Calculated properties

[HSE06 + spin-orbit coupling] Y3CuO6 (space group P-1, triclinic), hole transport: Seebeck coefficient at 600 K (doping 1e+18 per cm³) = 745 μV/K, Seebeck coefficient at 600 K (doping 1e+19 per cm³) = 546 μV/K, Seebeck coefficient at 600 K (doping 1e+20 per cm³) = 347 μV/K, Seebeck coefficient at 600 K (doping 1e+21 per cm³) = 146 μV/K
[HSE06 + spin-orbit coupling] Hf2ZrNiPd3As4 (space group Pm), electrons: Seebeck coefficient at 600 K (doping 1e+18 per cm³) = -4 μV/K, Seebeck coefficient at 600 K (doping 1e+19 per cm³) = -5 μV/K, Seebeck coefficient at 600 K (doping 1e+20 per cm³) = -9 μV/K, Seebeck coefficient at 600 K (doping 1e+21 per cm³) = -31 μV/K
[HSE06 + spin-orbit coupling] palladium sulfate (PdSO4) (space group C2/c, monoclinic), hole transport (remark: The holes are so heavy that they may hop rather than move in bands, which the calculation assumes): Seebeck coefficient at 600 K (doping 1e+18 per cm³) = 809 μV/K, Seebeck coefficient at 600 K (doping 1e+19 per cm³) = 610 μV/K, Seebeck coefficient at 600 K (doping 1e+20 per cm³) = 412 μV/K, Seebeck coefficient at 600 K (doping 1e+21 per cm³) = 212 μV/K
[HSE06 + spin-orbit coupling] Pb2B2O5 (space group P1, triclinic), electrons as charge carriers: Seebeck coefficient at 600 K (doping 1e+18 per cm³) = -632 μV/K, Seebeck coefficient at 600 K (doping 1e+19 per cm³) = -434 μV/K, Seebeck coefficient at 600 K (doping 1e+20 per cm³) = -242 μV/K, Seebeck coefficient at 600 K (doping 1e+21 per cm³) = -77 μV/K
[r2SCAN + spin-orbit coupling] ScInSe3 (space group Cmc21), holes (remark: The undoped crystal's own electrons and holes change the coefficient by 10 μV/K or more up to 10¹⁹ per cm³ at 900 K, and the second set's often at heavier doping and lower temperature too. Those values hang on the gap, and on giving electrons and holes the same relaxation time. r2SCAN usually makes a gap too narrow. HSE06 gives these bands a gap of 1.29 eV): Seebeck coefficient at 600 K (doping 1e+18 per cm³) = 565 μV/K, Seebeck coefficient at 600 K (doping 1e+19 per cm³) = 369 μV/K, Seebeck coefficient at 600 K (doping 1e+20 per cm³) = 184 μV/K, Seebeck coefficient at 600 K (doping 1e+21 per cm³) = 65 μV/K
[HSE06 + spin-orbit coupling] alpha-ZrNI (space group Pmmn), electrons: Seebeck coefficient at 600 K (doping 1e+18 per cm³) = -534 μV/K, Seebeck coefficient at 600 K (doping 1e+19 per cm³) = -336 μV/K, Seebeck coefficient at 600 K (doping 1e+20 per cm³) = -140 μV/K
[HSE06 + spin-orbit coupling] CdInSbTe (space group R3m, rhombohedral), electrons as charge carriers: Seebeck coefficient at 600 K (doping 1e+18 per cm³) = -215 μV/K, Seebeck coefficient at 600 K (doping 1e+19 per cm³) = -82 μV/K
[r2SCAN+U + spin-orbit coupling] CaNiF6 (space group R-3, rhombohedral), hole transport (remark: The holes are so heavy that they may hop rather than move in bands, which the calculation assumes): Seebeck coefficient at 600 K (doping 1e+18 per cm³) = 872 μV/K, Seebeck coefficient at 600 K (doping 1e+19 per cm³) = 674 μV/K, Seebeck coefficient at 600 K (doping 1e+20 per cm³) = 476 μV/K, Seebeck coefficient at 600 K (doping 1e+21 per cm³) = 277 μV/K
[HSE06 + spin-orbit coupling] LiBaZr2F11 (space group I4/m, tetragonal), hole transport (remark: The holes are so heavy that they may hop rather than move in bands, which the calculation assumes): Seebeck coefficient at 600 K (doping 1e+18 per cm³) = 781 μV/K, Seebeck coefficient at 600 K (doping 1e+19 per cm³) = 583 μV/K, Seebeck coefficient at 600 K (doping 1e+20 per cm³) = 384 μV/K, Seebeck coefficient at 600 K (doping 1e+21 per cm³) = 184 μV/K
[r2SCAN + spin-orbit coupling] 4H-silicon carbide (space group P6_3mc, hexagonal), electrons as charge carriers: Seebeck coefficient at 600 K (doping 1e+18 per cm³) = -571 μV/K, Seebeck coefficient at 600 K (doping 1e+19 per cm³) = -375 μV/K, Seebeck coefficient at 600 K (doping 1e+20 per cm³) = -198 μV/K, Seebeck coefficient at 600 K (doping 1e+21 per cm³) = -83 μV/K
[r2SCAN + spin-orbit coupling] BiTaF8 (space group P2_1/m, monoclinic), electrons as charge carriers: Seebeck coefficient at 600 K (doping 1e+18 per cm³) = -735 μV/K, Seebeck coefficient at 600 K (doping 1e+19 per cm³) = -537 μV/K, Seebeck coefficient at 600 K (doping 1e+20 per cm³) = -339 μV/K, Seebeck coefficient at 600 K (doping 1e+21 per cm³) = -144 μV/K
[r2SCAN + spin-orbit coupling] WO(P2O7) (space group Pnma), electrons: Seebeck coefficient at 600 K (doping 1e+18 per cm³) = -758 μV/K, Seebeck coefficient at 600 K (doping 1e+19 per cm³) = -560 μV/K, Seebeck coefficient at 600 K (doping 1e+20 per cm³) = -361 μV/K, Seebeck coefficient at 600 K (doping 1e+21 per cm³) = -157 μV/K